In the lab, MgTe (wurtzite, P63mc) shows a density of 3.85 g/cm³. r²SCAN+rVV10 gives NiAs-type MgTe a G of 25.4 GPa, a Young's modulus E of 65.6 GPa, a Poisson's ratio of 0.29, a theoretical density of 4.85 g cm⁻³, an inverse volume compressibility of 51.8 GPa and a universal anisotropy index A^U of 0.20.

r²SCAN+U shifted to the HSE06 gap predicts that CuMn₄O₈ in C2/m has a calculated energy difference ΔE (absorption onset minus band gap) of 0.48 eV, an optical absorption edge at 10 μm⁻¹ (direct transitions only) of 3.35 eV, an α_dir(589 nm) of 0.00 per μm and an ideal PCE at 0.5 μm absorber thickness (direct transitions only) of 5.4 %.

HSE06 gives Rh₄As₄Te₃S in Cm an enthalpy of formation of -0.69 eV per atom.

PBEsol gives LiCd₂Ti₆C₃ in Cm a volume of 14.5 Å^3/atom.

PET-OMat-S (machine-learned potential) gives Ca6ZrSe8 in Fm-3m a modulus of rigidity (Hill average) of 27.83 GPa, an E_VRH of 68.11 GPa, a single-crystal elastic constant C11 of 88.41 GPa, a single-crystal elastic constant C12 of 17.41 GPa, a single-crystal elastic constant C44 of 23.63 GPa and a ν (Hill average) of 0.224.

Measurements on unstrained LaGa2 (C32, P6/mmm) find a = 4.33, c = 4.4 Å. r2SCAN predicts that LaGa₂ in P6/mmm ([11̄00] axis strained uniaxially by -1%) has a cell parameter a of 4.264 Å, a cell length c of 4.504 Å, a theoretical density of 6.478 g cm⁻³, an average nearest-neighbour interatomic distance of 2.750 Å, a shortest center-to-vertex distance in the Ga coordination polyhedron of 2.461 Å and a distance from Ga to its farthest first-shell neighbor of 2.473 Å.

r2SCAN predicts that TiWCo2Si4 in P2/m has a net magnetic moment μ of 0.14 μB/atom.

r²SCAN+rVV10 shifted to the HSE06 gap predicts that C₉H₅AsS₂ in P2₁/c has a refractive index in the long-wavelength limit of 2.15, a high-frequency relative permittivity of 4.63, an index of refraction n for 589 nm light of 2.45, a double refraction at long wavelengths of 0.614, an optical birefringence at 589 nm of 0.707 and an optical absorption edge at 1 μm⁻¹ (direct transitions only) of 2.31 eV.

HSE06 predicts that a Te dopant on an As site (TeAs) in MgAs₂ in I4₁22 has a (0/+) charge transition level above the VBM of 1.47 eV and a (0/+) charge transition level below the CBM of 0.01 eV.

r²SCAN+rVV10 gives W3MoSe8 in P-6m2 a Mo–Se nearest-neighbor distance of 2.53 Å and a W–Se nearest-neighbor distance of 2.53 Å.

Experiment gives TeO3 (R-3c) a density of 5.1 g/cm³ and a formation enthalpy of -348 kJ/mol (298 K). r2SCAN predicts that TeO3 in P6322 has a ΔE_hull of 76 meV atom⁻¹, a cohesion energy of 3.55 eV per atom, a theoretical density of 6.65 g cm⁻³ and a formation energy E_f calculated with spin–orbit coupling (SOC) of -0.838 eV per atom.

DD-RSH-CAM predicts that a missing O atom (VO) in Bi₇Nb₃O₁₈ in P1 (Wyckoff position 1a (0.31, 0.47, 0.93)) (remark: further charges may be stable) has a (0/2+) charge transition level above the VBM of 3.01 eV and a (0/2+) charge transition level below the CBM of 0.83 eV.

r2SCAN predicts that Mg₂RhZn in Cmcm has an elastic constant C44 of 52.5 GPa, an elastic constant C55 of 23.1 GPa and an elastic constant C66 of 33.5 GPa.

r²SCAN + spin-orbit coupling gives CsLiRuF₆ in P312 a magnetocrystalline anisotropy K of -7.24 MJ/m³, a MCA energy of -7.2 meV per magnetic atom and a spin contribution to the magnetization of 0.15 T.

r²SCAN+D4 gives the (010) surface of YTe₅ in Cmcm an E_vac − EF of 5.34 eV.

RPA@r²SCAN gives NbRhPb in F-43m an enthalpy of formation of -0.22 eV per atom.

r²SCAN with HSE06 band edges predicts that a Mg antisite on the Sb site (MgSb) in schafarzikite-type MgSb₂O₄ (remark: further charges may be stable) has a (-/0) charge transition level above the VBM of 1.18 eV and a (-/0) charge transition level below the CBM of 2.25 eV.

r2SCAN gives Hf3Mn2Co in Pmmm a K0 of 131 GPa.

r2SCAN gives La₂GeSi₃ in Imm2 a K0 of 78 GPa.

r2SCAN predicts that NdNiAl4 in Cmcm has a g(EF) of 0.33 per eV per atom.

r2SCAN gives a-Co–B (78 at.% Co and 22 at.% B) (remark: a learned potential made the glass) a density (d) of 8.320 g cm⁻³, an average coordination number of 12.225, an average bond length of 2.394 Å and an energy of formation from the elements of 0.029 eV per atom.

r2SCAN gives Co₃Ni₇ in C2/m a worst-axis ρ0λ of 8.86 ×10⁻¹⁶ Ω m² and a current spin polarization of 62 %.

r2SCAN predicts that SrPuN₂ in R3̄m has a me* in the ab plane of 1.1 m₀ and a me*[001] of 0.50 m₀.

r²SCAN with HSE06 band edges predicts that a missing O atom (VO) in paratellurite (TeO₂) (remark: further charges may be stable) has a PL band width W(300 K) for electron capture by the +2 state of 0.68 eV.

r²SCAN+U gives orthorhombic EuCrO₃ a Cr–O nearest-neighbor distance of 1.96 Å and a Eu–O nearest-neighbor distance of 2.33 Å.

r2SCAN gives Ni₂RhPt₉ in P4/mmm an average net Bader charge per Ni atom of 0.55 e, an average net Bader charge per Rh atom of 0.30 e and an average net Bader charge per Pt atom of -0.16 e.

r²SCAN+rVV10 gives C₁₆H₁₅FN₄O in P1̄ a CBM effective mass of 5.20 m₀.

rVV10 predicts that TlCl₂Br in Cm (at 4.5 GPa) (remark: without LO-TO splitting) has a highest Γ-point phonon frequency of 249 cm⁻¹.

r2SCAN gives Cs2NiCdH6 in Fm-3m a CBM effective mass of 0.67 m₀.

HSE06 gives Fe₂Rh₃Cu in P3̄m1 a DOS near EF (about ±0.4 eV) of 0.370 states/eV per atom, a spin polarization near the Fermi level of -50.83 % and a max. atomic spin moment ms of 3.634 μ_B.

r²SCAN+rVV10 gives LaY₂Sb₃ in P3̄m1 a spectral reflectance R(λ) at 450 nm of 38 %, a spectral reflectance R(λ) at 550 nm of 38 %, a spectral reflectance R(λ) at 633 nm of 39 % and a spectral reflectance R(λ) at 650 nm of 39 %.

As measured, WSe2 (P63/mmc) has a smallest direct gap of 1.71 eV (2H, 77 K, A exciton transition energy, exciton binding not added). DD-RSH-CAM with spin-orbit coupling predicts that 2H-WSe₂ (cell and ions relaxed in r2SCAN+rVV10) has a calculated Eg^dir of 1.71 eV.